Computed values

DFT-HSE06 predicts that Au2Ge2BiSb in Pm (remark: doubtful: it relaxed to a cell whose proportions differ from the given one's by over 8%) has a unit cell volume of 136.1 Å³ and a number of formula units Z of 1.
r2SCAN+U gives Ni16Sn15SiO48 in R3 a volume of the conventional unit cell (hexagonal axes, 240 atoms) of 2642 Å³ and a volume per atom of 11.01 Å³.
r2SCAN+rVV10 predicts that hexagonal InAu4Sb3 in P-6m2 has a conventional cell volume of 183.8 Å³ and a number of atoms in the cell of 8.
DFT-PBEsol gives orthorhombic SnCuNi2 in Ama2 a cell volume (Z = 4) of 205.2 Å³ and a volume per atom of 12.83 Å³.
DFT-PBEsol predicts that tetragonal CoBa2N in I4/mcm has a unit cell volume of 425.4 Å³, a number of atoms in the cell of 16 and a volume per atom of 26.59 Å³.
DFT-r2SCAN gives monoclinic yttrium orthoniobate in P2/c a conventional cell volume of 146.7 Å³ and a number of formula units Z of 2.
SevenNet-l3i5 (machine-learned potential) predicts that cubic SnHfPb2O6 in Fm-3m has a unit cell volume of 567.3 Å³ and a number of formula units Z of 4.
r2SCAN+SOC predicts that tetragonal Cu2AuPd5 in I4/mmm has a volume of the unit cell (Z = 2) of 231.1 Å³ and a volume per atom of 14.44 Å³.
DFT-r2SCAN predicts that fcc lanthanum metal has a conventional cell volume of 146.9 Å³, a number of atoms in the cell of 4 and a volume per atom of 36.71 Å³.
DFT-PBEsol gives monoclinic Mn5S8 in C2/m a unit cell volume of 377.9 Å³ and a number of atoms in the cell of 26.
rev-vdW-DF2 gives rhombohedral TiMgN2 in R-3m a volume of the unit cell (hexagonal axes, Z = 3) of 117.6 Å³.
DFT-PBE gives orthorhombic strontium titanium oxide in Amm2 a cell volume V of 122.7 Å³ and a number of formula units Z of 2.
r2SCAN+U gives monoclinic V2FeNaO7 in C2 a cell volume of 280.5 Å³ and a number of atoms in the cell of 22.
DFT-r2SCAN predicts that orthorhombic UCoSe3 in Pnma has a unit cell volume (20 atoms) of 418.0 Å³.
DFT-PBEsol predicts that monoclinic Zn3SSeTe in Cm has a volume of the unit cell (Z = 2) of 275.2 Å³.
MACE-MPA-0 (machine-learned potential) gives orthorhombic CuRhTa4 in Cmmm a unit cell volume of 197.7 Å³, a number of formula units Z of 2 and a volume per atom of 16.47 Å³.
DFT-r2SCAN gives tetragonal silicon(IV) sulfide a cell volume V (12 atoms) of 267.3 Å³ and a volume per atom of 22.27 Å³.
DFT-r2SCAN gives cubic AlCo3 in Fm-3m a unit cell volume of 181.0 Å³ and a number of formula units Z of 4.
TM gives TiZrTa2Si2 in I4mm a unit cell volume of 206.0 Å³, a number of formula units Z of 2 and a volume per atom of 17.17 Å³.
PET-OMat-S (machine-learned potential) predicts that trigonal In3PSb2 in P3m1 has a cell volume (Z = 1) of 198.5 Å³.
OFR2 gives orthorhombic Ba5SSe4 in Immm a cell volume V (20 atoms) of 689.2 Å³.
DFT-PBEsol predicts that B1 hafnium(III) nitride has a cell volume V of 91.22 Å³ and a number of atoms in the cell of 8.
HSE06+D3 gives A15 trimolybdenum silicide a unit cell volume of 110.3 Å³ and a number of formula units Z of 2.
DFT-PBEsol gives orthorhombic LiAg3S2 in Ibam a unit cell volume of 497.1 Å³ and a number of atoms in the cell of 24.